Computed values

| formula | space group | case | method | remark | result |
|---|---|---|---|---|---|
| Sr2V0.5Cr0.5O4 | I4/mmm | random alloy | r2SCAN+U | - | volume per atom 13.2 Å^3/atom |
| WLaSr2O6 | C2/m, monoclinic | - | r2SCAN+U | without LO-TO splitting | maximum zone-center phonon frequency (no LO-TO splitting) 768 1/cm |